Computed values

lithium zinc phosphate [#82]; HSE06; conventional cell volume: 167.5 Å³; number of formula units Z: 2